Within HSE06, rock-salt HfN is found to have a conventional cell volume of 92.38 Å³ and a number of formula units Z of 4.

Within r2SCAN+SOC, rhombohedral Pt₂LaSi in R3̄m, #166 is found to have a volume of the conventional unit cell (hexagonal axes, Z = 3) of 243.5 Å³.

Within PBEsol, tetragonal AlTa₈P₃ in P422, #89 is found to have a volume of the unit cell (12 atoms) of 186.9 Å³ and a volume per atom of 15.58 Å³.

Within r2SCAN, monoclinic Cu₈CaBaP₄ in C2/m, #12 is found to have a cell volume V (28 atoms) of 458.1 Å³.

orthorhombic Al₅Ni₂Nd in Immm, #71 was studied in MACE-MPA-0 (machine-learned potential), where its unit cell volume equals 269.8 Å³ and its number of formula units Z equals 2.

Within r2SCAN, orthorhombic NiSm₃Si₂ in Pnma, #62 is found to have a volume of the unit cell (24 atoms) of 558.2 Å³.

tetragonal BaHI in P4/nmm, #129 was studied in LDA, where its unit cell volume equals 158.2 Å³ and its number of atoms in the cell equals 6.

trirutile-type Ta₂MgO₆ was studied in r2SCAN0, where its unit-cell volume equals 202.0 Å³ and its number of atoms in the cell equals 18.

Within PET-OMat-S (machine-learned potential), tetragonal Ga₅CoLa in P4/mmm, #123 is found to have a volume of the unit cell of 132.6 Å³ and a number of atoms in the cell of 7.

Within r2SCAN, CaMgZn2Ga in I-4m2 is found to have a unit cell volume of 202.3 Å³ and a number of formula units Z of 2.

Within PBEsol, orthorhombic SnSSe in Imma, #74 is found to have a volume of the unit cell (Z = 8) of 594.6 Å³ and a volume per atom of 24.78 Å³.

monoclinic HfCu₂Ba₂S₅ in C2/m, #12 was studied in r2SCAN, where its volume of the conventional unit cell equals 444.6 Å³ and its number of atoms in the cell equals 20.